Sc4In2O9 [P-3c1], temperature: 300, mass of: In, mass: 45.0 / Boltzmann equation in r²SCAN, with In's mass set to 45 / coherence fraction κC/(κP + κC) at 300 K from r2SCAN BTE calculations with one element's mass modified 7.22 % / relative weight of four-phonon processes in the scattering of heat-conducting phonons at 300 K after changing the mass of one atomic species (r2SCAN Boltzmann transport) 4.0 % / mean free path Λ50 at which the normalized cumulative κ_lat reaches 0.5 (r²SCAN BTE, one element's mass modified, T = 300 K) 55.1 nm / lattice thermal conductivity along the a axis at 300 K from the Boltzmann transport equation in r2SCAN with the atomic mass of one element changed 13.66 W m⁻¹ K⁻¹ / b-axis lattice thermal conductivity at 300 K (BTE, r2SCAN) with the atomic mass of one element changed 13.66 W m⁻¹ K⁻¹ / κL along c at 300 K (r2SCAN BTE, mass of one atomic species changed) 14.01 W m⁻¹ K⁻¹
tetragonal Zn3BeTe4 [I-42m, tetragonal], temperature: 300, mass of: Be, mass: 65.4 / Boltzmann equation in r²SCAN, with Be's mass set to 65.4 / coherence fraction κC/(κP + κC) at 300 K from r2SCAN BTE calculations with one element's mass modified 1.04 % / relative weight of four-phonon processes in the scattering of heat-conducting phonons at 300 K after changing the mass of one atomic species (r2SCAN Boltzmann transport) 13.5 % / mean free path Λ50 at which the normalized cumulative κ_lat reaches 0.5 (r²SCAN BTE, one element's mass modified, T = 300 K) 193.1 nm / lattice thermal conductivity along the a axis at 300 K from the Boltzmann transport equation in r2SCAN with the atomic mass of one element changed 14.52 W m⁻¹ K⁻¹ / b-axis lattice thermal conductivity at 300 K (BTE, r2SCAN) with the atomic mass of one element changed 14.52 W m⁻¹ K⁻¹ / κL along c at 300 K (r2SCAN BTE, mass of one atomic species changed) 13.77 W m⁻¹ K⁻¹
tetragonal ZnGa2GeN4 [I-42m, tetragonal], temperature: 300, mass of: Zn, mass: 24.3 / Boltzmann equation in r²SCAN, with Zn's mass set to 24.3 / coherence fraction κC/(κP + κC) at 300 K from r2SCAN BTE calculations with one element's mass modified 0.14 % / relative weight of four-phonon processes in the scattering of heat-conducting phonons at 300 K after changing the mass of one atomic species (r2SCAN Boltzmann transport) 2.6 % / mean free path Λ50 at which the normalized cumulative κ_lat reaches 0.5 (r²SCAN BTE, one element's mass modified, T = 300 K) 394.5 nm / lattice thermal conductivity along the a axis at 300 K from the Boltzmann transport equation in r2SCAN with the atomic mass of one element changed 94.91 W m⁻¹ K⁻¹ / b-axis lattice thermal conductivity at 300 K (BTE, r2SCAN) with the atomic mass of one element changed 94.91 W m⁻¹ K⁻¹ / κL along c at 300 K (r2SCAN BTE, mass of one atomic species changed) 103.06 W m⁻¹ K⁻¹